Simulation summary

| Compound | Space group | Theory | Result |
|---|---|---|---|
| Sc6CuSn2 | P-62m | r²SCAN | plasma frequency 2.89 eV; rms Fermi velocity 3.35 ×10⁵ m/s; resistivity times mean free path 20.9 ×10⁻¹⁶ Ω m²; lowest plasma frequency 1.44 eV; highest plasma frequency 4.57 eV; resistivity times mean free path along best axis 8.68 ×10⁻¹⁶ Ω m² |
| Ra₄PoI₅ | Immm | r2SCAN+rVV10 | interband ε2 (3 eV) 0.15; interband ε2 (5 eV) 3.1 |